Calculated properties

compound & method & shortest distance across [Å] \\
\hline
tetragonal TaP(001) on a rhombohedral LaCuO$_{3}$(01$\bar{1}$2) substrate & r2SCAN+rVV10 & 1.95 \\